With r2SCAN with HSE06 band edges, we obtain for the interface between Tl3Cu and HfO2 (remark: a learned potential made the glass; doubtful) a Schottky barrier to the valence band of 4.056 eV.

With r2SCAN+rVV10 with HSE06 band edges, we obtain for I4/mmm MoSi2(001) on Fm-3m PbS(100) (remark: this method failed a lab check: a barrier's change between two metals on one substrate) a Schottky barrier to the valence band of 0.26 eV.

Calculations on largely disordered Pb3Zr on amorphous HfO2 with 7 O/nm² between them with r2SCAN with HSE06 band edges (remark: a learned potential made the glass; doubtful) yield a Schottky barrier to the valence band of 3.663 eV.

With r2SCAN with HSE06 band edges, we obtain for the interface between crystalline Nb3VN4 and HfO2, with 4.5 O/nm² at the interface (remark: a learned potential made the glass; doubtful) a Schottky barrier to the valence band of 3.175 eV.

With r2SCAN with HSE06 band edges, we obtain for the interface between ScTi and ZrO2 (remark: a learned potential made the glass; doubtful) a Schottky barrier to the valence band of 4.253 eV.

Calculations on the interface between CrFe and ZrO2 with r2SCAN with HSE06 band edges (remark: a learned potential made the glass; doubtful) yield a Schottky barrier to the valence band of 3.654 eV.

Calculations on the interface between Sr3Hf and SiO2 with r2SCAN with HSE06 band edges (remark: a learned potential made the glass; doubtful) yield a Schottky barrier to the valence band of 6.28 eV.

With r2SCAN with HSE06 band edges, we obtain for the interface between W3La and ZrO2 (remark: a learned potential made the glass; doubtful) a Schottky barrier to the valence band of 4.367 eV.

Calculations on amorphous BScO3 on GaN with r2SCAN with hybrid band edges (remark: a learned potential made the glass) yield a VBO (GaN − BScO3) of 1.293 eV.

With r2SCAN with HSE06 band edges, we obtain for the interface between largely disordered Ta3Sr and Al2O3, with 7 O/nm² at the interface (remark: a learned potential made the glass; doubtful) a Schottky barrier to the valence band of 5.18 eV.

With r2SCAN with hybrid band edges, we obtain for a BeSiO3/GaN gate stack (remark: a learned potential made the glass) a VBO (GaN − BeSiO3) of 1.53 eV.

Calculations on single-layer Bi2Se3 in contact with Hf(0001) with r2SCAN+rVV10 with HSE06 band edges (remark: the sheet didn't stay whole; this method failed a lab check: a barrier's change between two contacts, against spectra) yield a Schottky barrier to the valence band of 1.62 eV.

With r2SCAN with HSE06 band edges, we obtain for Co3Ti on amorphous SiO2 (remark: a learned potential made the glass; doubtful) a Schottky barrier to the valence band of 5.136 eV.

With r2SCAN with hybrid band edges, we obtain for a Ti0.5Zr0.5O1.45N0.36/GaN gate stack (remark: a learned potential made the glass) a VBO (GaN − Ti0.5Zr0.5O1.45N0.36) of -0.105 eV.

With r2SCAN with HSE06 band edges, we obtain for the interface between Be and HfSiO4 (remark: a learned potential made the glass; doubtful) a Schottky barrier to the valence band of 4.86 eV.

Calculations on a La0.8Al0.2O1.5/4H-SiC gate stack with r2SCAN with hybrid band edges (remark: a learned potential made the glass) yield a VBO (4H-SiC − La0.8Al0.2O1.5) of 1.825 eV.

With r2SCAN with HSE06 band edges, we obtain for the interface between largely disordered Ca3Pb and ZrO2, with 2 O/nm² at the interface (remark: a learned potential made the glass; doubtful) a Schottky barrier to the valence band of 4.446 eV.

Calculations on the interface between crystalline MoNi and HfSiO4 with r2SCAN with HSE06 band edges (remark: a learned potential made the glass; doubtful) yield a Schottky barrier to the valence band of 4.209 eV.

Calculations on a Nb0.7Al0.3O2.2/single-layer WSe2 gate stack with r2SCAN with hybrid band edges (remark: a learned potential made the glass; this method failed its lab check) yield a VBO (WSe2 − Nb0.7Al0.3O2.2) of 4.133 eV.

Calculations on crystalline Mo3Ni on amorphous Al2O3 with 2 O/nm² between them with r2SCAN with HSE06 band edges (remark: a learned potential made the glass; doubtful) yield a Schottky barrier to the valence band of 3.963 eV.

With r2SCAN with HSE06 band edges, we obtain for MgNi on amorphous HfO2 (remark: a learned potential made the glass; doubtful) a Schottky barrier to the valence band of 4.453 eV.

Calculations on a Ta0.7La0.3O2.2/GaN gate stack with r2SCAN with hybrid band edges (remark: a learned potential made the glass) yield a VBO (GaN − Ta0.7La0.3O2.2) of 0.978 eV.

With r2SCAN with hybrid band edges, we obtain for a Ba0.9Mg0.1O/GaN gate stack (remark: a learned potential made the glass) a VBO (GaN − Ba0.9Mg0.1O) of -0.308 eV.

With r2SCAN with HSE06 band edges, we obtain for the interface between Cr3Zr and SiO2 (remark: a learned potential made the glass; doubtful) a Schottky barrier to the valence band of 5.484 eV.

With r2SCAN with HSE06 band edges, we obtain for the interface between crystalline W3Pb and HfO2 (remark: a learned potential made the glass; doubtful) a Schottky barrier to the valence band of 4.029 eV.

With r2SCAN with HSE06 band edges, we obtain for the interface between largely disordered Lu and Al2O3, with 7 O/nm² at the interface (remark: a learned potential made the glass; doubtful) a Schottky barrier to the valence band of 5.257 eV.

Calculations on the interface between crystalline MoTiN2 and Al2O3 with r2SCAN with HSE06 band edges (remark: a learned potential made the glass; doubtful) yield a Schottky barrier to the valence band of 4.589 eV.

With r2SCAN with HSE06 band edges, we obtain for NiTl on amorphous HfSiO4 (remark: a learned potential made the glass; doubtful) a Schottky barrier to the valence band of 4.729 eV.

Calculations on the interface between crystalline Ta3W and Al2O3 with r2SCAN with HSE06 band edges (remark: a learned potential made the glass; doubtful) yield a Schottky barrier to the valence band of 4.179 eV.

Calculations on a B0.9Mg0.1O1.45/GaN gate stack with r2SCAN with hybrid band edges (remark: a learned potential made the glass) yield a VBO (GaN − B0.9Mg0.1O1.45) of 1.983 eV.

With r2SCAN+rVV10 with HSE06 band edges, we obtain for the TiAlN2(001) [rock salt (100)]/Pb2ZrTiO6(110) [perovskite (100)] contact (remark: this method failed a lab check: a barrier's change between two metals on one substrate) a Schottky barrier to the valence band of 2.82 eV.

With r2SCAN with HSE06 band edges, we obtain for the interface between Zn3Hf and Al2O3 (remark: a learned potential made the glass; doubtful) a Schottky barrier to the valence band of 4.411 eV.